First-principles data

Calculations on Al$_3$PdSi$_2$Sr$_3$ (P-62m) with r2SCAN meta-GGA yield a shear modulus μ of 38.4 GPa, a Young's modulus of 95.2 GPa, a ν of 0.24, a mass density of 4.13 g/cm^3, a bulk modulus (K) of 59.9 GPa and a universal anisotropy index (5G_V/G$_R$ + K$_V$/K$_R$ − 6) of 0.77.